Calculated properties

| compound | symmetry | functional | result |
|---|---|---|---|
| LaFe2Al | Pmma, no. 51 | r2SCAN+SOC | lanthanum orbital moment m_orb for S ∥ c -0.002 μ_B |
| Ca2CoIrN2 | Pmmm, no. 47 | r2SCAN+SOC | Co orbital magnetic moment (spin quantization axis along b) 0.070 μ_B; cobalt orbital moment m_orb for S ∥ c 0.061 μ_B |
| WCrMn2Fe2Al2 | P-4m2, no. 115 | r2SCAN+SOC | chromium orbital moment m_orb for S ∥ c -0.022 μ_B; iron orbital moment m_orb for S ∥ c 0.093 μ_B; μ_orb of Fe (spins ∥ a) 0.074 μ_B |
| Co5Ni2Rh | Pmmn | r2SCAN+SOC | μ_orb of Ni (spins ∥ a) 0.041 μ_B; nickel orbital moment m_orb for S ∥ c 0.040 μ_B |
| CuZrTiSe4 | Imma, no. 74 | r2SCAN+SOC | Zr orbital magnetic moment (spin quantization axis along b) -0.002 μ_B; Ti orbital magnetic moment (spin quantization axis along b) -0.014 μ_B |
| CoNi | P-3m1, no. 164 | r2SCAN+SOC | cobalt orbital moment m_orb for S ∥ c 0.069 μ_B; nickel orbital moment m_orb for S ∥ c 0.044 μ_B; μ_orb of Co (spins ∥ a) 0.068 μ_B; μ_orb of Ni (spins ∥ a) 0.045 μ_B |
| SrMn2CrF8 | Cmmm, no. 65 | r2SCAN+SOC | Cr orbital magnetic moment (spin quantization axis along b) -0.036 μ_B |
| MgMnAu2 | P4/mmm, no. 123 | r2SCAN+SOC | gold orbital moment m_orb for S ∥ c 0.025 μ_B; μ_orb of Mn (spins ∥ a) -0.021 μ_B; μ_orb of Au (spins ∥ a) 0.024 μ_B |
| NiPd2 | I4/mmm | r2SCAN+SOC | nickel orbital moment m_orb for S ∥ c 0.064 μ_B; μ_orb of Ni (spins ∥ a) 0.078 μ_B; μ_orb of Pd (spins ∥ a) 0.031 μ_B |
| NbMnNiIr | Pmmm, no. 47 | r2SCAN+SOC | μ_orb of Nb (spins ∥ a) -0.011 μ_B; μ_orb of Ni (spins ∥ a) 0.002 μ_B; niobium orbital moment m_orb for S ∥ c -0.017 μ_B; manganese orbital moment m_orb for S ∥ c 0.028 μ_B |
| Sc3Co2In3 | Immm, no. 71 | r2SCAN+SOC | Co orbital magnetic moment (spin quantization axis along b) 0.069 μ_B; μ_orb of Co (spins ∥ a) 0.061 μ_B |
| SrMnNiP2 | I-4m2, no. 119 | r2SCAN+SOC | nickel orbital moment m_orb for S ∥ c 0.029 μ_B; μ_orb of P (spins ∥ a) 0.000 μ_B |
| Zr2CrFe3 | P63/mmc | r2SCAN+SOC | chromium orbital moment m_orb for S ∥ c -0.037 μ_B; μ_orb of Zr (spins ∥ a) -0.004 μ_B; μ_orb of Cr (spins ∥ a) -0.028 μ_B |
| Fe2CoPtN | P4/mmm | r2SCAN+SOC | platinum orbital moment m_orb for S ∥ c 0.110 μ_B; nitrogen orbital moment m_orb for S ∥ c 0.003 μ_B; μ_orb of Co (spins ∥ a) 0.052 μ_B |
| Hf3Fe2Zn | P4/mmm, no. 123 | r2SCAN+SOC | iron orbital moment m_orb for S ∥ c 0.029 μ_B; zinc orbital moment m_orb for S ∥ c 0.000 μ_B; μ_orb of Zn (spins ∥ a) -0.003 μ_B |
| gadolinium chromate(V) | I4122, no. 98 | r2SCAN+SOC | chromium orbital moment m_orb for S ∥ c -0.015 μ_B; μ_orb of Cr (spins ∥ a) -0.016 μ_B |
| Fe5As | Cmmm, no. 65 | r2SCAN+SOC | arsenic orbital moment m_orb for S ∥ c 0.004 μ_B |
| YHf2Fe9 | R-3m, no. 166 | r2SCAN+SOC | yttrium orbital moment m_orb for S ∥ c -0.003 μ_B; μ_orb of Hf (spins ∥ a) -0.040 μ_B |
| Sr2CoIr2 | Immm, no. 71 | r2SCAN+SOC | cobalt orbital moment m_orb for S ∥ c 0.090 μ_B |
| VPd2Pt4 | C2/m, no. 12 | r2SCAN+SOC | V orbital magnetic moment (spin quantization axis along b) 0.034 μ_B |
| NbFeGa | Imma, no. 74 | r2SCAN+SOC | μ_orb of Fe (spins ∥ a) 0.066 μ_B; Fe orbital magnetic moment (spin quantization axis along b) 0.055 μ_B |
| CoNi9Cu2 | P4/mmm | r2SCAN+SOC | cobalt orbital moment m_orb for S ∥ c 0.082 μ_B; μ_orb of Co (spins ∥ a) 0.072 μ_B |
| Fe2Ni | Cmcm, no. 63 | r2SCAN+SOC | μ_orb of Ni (spins ∥ a) 0.054 μ_B; Ni orbital magnetic moment (spin quantization axis along b) 0.054 μ_B |
| VCrRhIr | Pmmm, no. 47 | r2SCAN+SOC | μ_orb of Cr (spins ∥ a) 0.011 μ_B |